r²SCAN run on CaMgFeTe3 in P21/m finished: magnetic moment = 0.00 μB/atom
r2SCAN+rVV10 run on MnCoSe2 in P-4m2 finished: magnetic moment = 0.50 μB/atom
GGA-PBEsol run on AlFeRuRe in F-43m finished: magnetic moment = 0.41 μB/atom
GGA-PBEsol run on Al3Co3MoW in Pmm2 (remark: doubtful: it relaxed to a cell whose proportions differ from the given one's by over 8%) finished: magnetic moment = 0.13 μB/atom
r²SCAN run on Co3Ta3C in Fd-3m finished: magnetic moment = 0.61 μB/atom
SCAN run on YbKSiS4 in P2_1 (remark: in its own antiferromagnetic order) finished: magnetic moment = 0.00 μB/atom
r²SCAN run on Ba4InBi in C2/c finished: magnetic moment = 0.14 μB/atom
r²SCAN run on Fe2Mo4C in Fd-3m finished: magnetic moment = 0.60 μB/atom
HLE17 run on RuPrBa2O6 in P4/mmm, +3% uniaxial deformation along [100] (remark: doubtful) finished: magnetic moment = 0.13 μB/atom
GGA-PBEsol run on PtV2HfS8 in C2/m finished: magnetic moment = 0.16 μB/atom
r2SCAN+rVV10 run on ordered NaAlTe1.5S0.5 in P1 finished: magnetic moment = 0.00 μB/atom
HSEsol run on Ni5Pt in Cmmm finished: magnetic moment = 0.85 μB/atom